Simulation summary

Q: What does HSE06+SOC give for conduction electrons in RuSr2H6 (Fm-3m)?
A: The (S²σ/τ)_max at room temperature is 11 ×10¹⁰ W/(m K² s), the (S²σ/τ)_max at T = 600 K is 30 ×10¹⁰ W/(m K² s) and the (S²σ/τ)_max at T = 900 K is 51 ×10¹⁰ W/(m K² s).